When orthorhombic Np$_{2}$PtRbS$_{4}$ (Cmcm) is calculated with r²SCAN, the mean Bader charge on rubidium atoms is 0.81 e, the mean Bader charge on platinum atoms is -0.21 e, the mean Bader charge on neptunium atoms is 1.88 e and the mean Bader charge on sulfur atoms is -1.09 e.
When Ti on V's site in alpha-V2O5 (Pmmn) (in the growth that favours it most) is calculated with r2SCAN+rVV10 with HSE06 band edges, the formation energy at the VBM for charge state +2 is -0.86 eV, the formation energy at the VBM for charge state 0 is 2.10 eV and the formation energy at the VBM for charge state -1 is 3.46 eV.
When Hf3PtS3Se5 (P3m1) (-1% biaxial strain in the (0001) plane) is calculated with HSE06, the theoretical band-gap energy is 0.58 eV.
We ran r2SCAN+rVV10 on C6H6O7 (P212121) and found that its c-axis electron effective mass is 6.0 m0, its electron mass parallel to the b-axis is 6.3 m0 and its electron effective mass along a is 23 m0.
When hexagonal Ir$_{6}$WV (P$\bar{6}$m2) is calculated with r²SCAN, the maximum ρλ over the transport axes is 13.4 ×10⁻¹⁶ Ω m².
When holes in Sr2MoO5 (P1) is calculated with r2SCAN with spin–orbit coupling (remark: The holes are so heavy that they may hop rather than move in bands, which the calculation assumes), the highest power factor normalised by the relaxation time at 300 K is 7.4 ×10¹⁰ W/(m K² s), the highest power factor normalised by the relaxation time at 600 K is 7.1 ×10¹⁰ W/(m K² s) and the highest power factor normalised by the relaxation time at 900 K is 6.5 ×10¹⁰ W/(m K² s).
When monoclinic InCu$_{2}$Si (P2$_{1}$/m) is calculated with r²SCAN, the ε$_{2}$^inter(3 eV) is 14 and the ε$_{2}$^inter(5 eV) is 6.2.
We ran r²SCAN on monoclinic Pt$_{3}$PdAg$_{2}$S$_{8}$ (P2/m) and found that its average on-site harmonic force constant for silver is 56 N/m, its average on-site harmonic force constant for palladium is 270 N/m, its average on-site harmonic force constant for platinum is 299 N/m and its average on-site harmonic force constant for sulfur is 170 N/m.